DFT results

Compound & Space group & Method & Remark & Result \\
\hline
orthorhombic Fe$_{4}$Co$_{5}$Ni & Cmmm, orthorhombic & SevenNet-0 (machine-learned potential) & doubtful: it relaxed to a cell whose proportions differ from the given one's by over 8% & conventional cell volume (Z = 2) 222.2 Å³ \\
Zn11VO12 & R3 & DFT (r2SCAN) & - & conventional cell volume (hexagonal axes, Z = 3) 864.0 Å³ \\
2H-WSe2 & P63/mmc & GFN1-xTB (tight binding) & - & volume of the conventional unit cell 113.1 Å³; number of atoms in the cell 6; volume per atom 18.85 Å³ \\
MgGa5 & C2/m & DFT-PBEsol & - & conventional cell volume (12 atoms) 214.1 Å³ \\
cubic MgZrCo$_{4}$ & F$\bar{4}$3m, cubic & DFT (r2SCAN) & - & conventional cell volume (Z = 4) 324.0 Å³ \\
tetragonal Zr$_{11}$Ge$_{5}$O$_{32}$ & P$\bar{4}$, tetragonal & DFT-PBEsol & - & unit cell volume 517.0 Å³; number of formula units Z 1 \\
rhombohedral BaMg$_{2}$Cu & R3m, rhombohedral & MACE-MPA-0 (machine-learned potential) & - & unit cell volume (hexagonal axes) 359.1 Å³; number of formula units Z 3 \\
monoclinic MgZnPbSnSe$_{4}$ & P2/m, monoclinic & DFT (r2SCAN) & - & cell volume V 191.7 Å³; number of atoms in the cell 8; volume per atom 23.96 Å³ \\
monoclinic MnFeCo$_{3}$Ni$_{3}$ & C2/m, monoclinic & DFT-PBEsol & - & unit cell volume 169.3 Å³; number of formula units Z 2 \\
tetragonal Cr$_{2}$Tl & I4/mmm, tetragonal & DFT (r2SCAN) & - & conventional cell volume 89.37 Å³; number of formula units Z 2 \\
orthorhombic CdBe$_{3}$SeTe$_{3}$ & Amm2, orthorhombic & PBEsol+D3(BJ) & - & cell volume V 362.3 Å³; number of atoms in the cell 16; volume per atom 22.65 Å³ \\
tetragonal LiCa$_{2}$C$_{3}$H & P4/mbm, tetragonal & r2SCAN+rVV10 & - & unit-cell volume (14 atoms) 171.5 Å³ \\
orthorhombic HfSi$_{6}$C$_{7}$ & Imm2, orthorhombic & DFT (r2SCAN) & - & unit cell volume 308.8 Å³; number of atoms in the cell 28 \\
cubic GaN & - & Stillinger-Weber (force field) & - & cell volume (Z = 4) 91.87 Å³ \\
tetragonal Zn$_{2}$GeO$_{4}$ & I$\bar{4}$2m, tetragonal & AM05 & - & unit-cell volume (Z = 2) 182.4 Å³ \\
rhombohedral AlH$_{3}$ & R$\bar{3}$c, rhombohedral & PET-OMAD-S (machine-learned potential) & - & volume of the conventional unit cell (hexagonal axes, 24 atoms) 192.8 Å³; volume per atom 8.035 Å³ \\
tetragonal Ba$_{2}$Mn$_{2}$AlIn$_{5}$ & I4/mmm, tetragonal & hybrid DFT (HSE06) & not the ground state; doubtful & volume of the conventional unit cell 556.9 Å³; number of formula units Z 2 \\
cotunnite-type BaH$_{2}$ & - & r2SCANh & - & volume of the conventional unit cell (12 atoms) 222.1 Å³ \\
tetragonal SrIn$_{2}$S$_{4}$ & I422, tetragonal & hybrid DFT (HSE06) & - & volume of the conventional unit cell 369.0 Å³; number of formula units Z 2; volume per atom 26.36 Å³ \\
tetragonal SrRuO$_{3}$ & I4/mcm, tetragonal & DFT-PBE & - & unit-cell volume 248.5 Å³; number of atoms in the cell 20; volume per atom 12.42 Å³ \\
MgMn2P2 & P-3m1 & HSEsol & doubtful & unit cell volume 93.19 Å³; number of atoms in the cell 5; volume per atom 18.64 Å³ \\
GaAlO3 & Pna21 & DFT (r2SCAN) & - & volume of the conventional unit cell (Z = 8) 384.4 Å³ \\
trigonal Ca$_{4}$TaNbO$_{9}$ & P3c1, trigonal & DFT-PBEsol & - & cell volume V (30 atoms) 399.5 Å³; volume per atom 13.32 Å³ \\
BaPd2InGe & P4/nmm & PET-OMAD-S (machine-learned potential) & - & cell volume 218.8 Å³; number of formula units Z 2; volume per atom 21.88 Å³ \\
cubic LaIrSi & P2$_{1}$3, cubic & DFT (r2SCAN) & - & unit-cell volume (Z = 4) 263.6 Å³ \\
Zr2S3 & C2/m & r2SCAN+rVV10 & - & unit cell volume 405.2 Å³; number of formula units Z 4 \\
tetragonal SiC & P4$_{2}$/mnm, tetragonal & DFT-PBEsol & - & conventional cell volume (8 atoms) 86.39 Å³; volume per atom 10.80 Å³ \\
monoclinic Y$_{6}$Ru$_{8}$BiSb & P2/m, monoclinic & DFT-PBEsol & - & unit-cell volume (Z = 1) 292.3 Å³ \\
cubic Cs$_{2}$TlInF$_{6}$ & Fm$\bar{3}$m, cubic & DFT (r2SCAN) & - & cell volume 845.6 Å³; number of atoms in the cell 40; volume per atom 21.14 Å³ \\
BaPbTi2O6 & Pmm2 & DFT (r2SCAN) & - & unit cell volume (10 atoms) 128.6 Å³ \\
Ir2ZnAl & P4/mmm & DFT (LDA) & - & unit cell volume (Z = 1) 52.16 Å³ \\
orthorhombic NbZr$_{2}$C & Cmcm, orthorhombic & DFT-PBEsol & - & unit-cell volume (16 atoms) 259.2 Å³ \\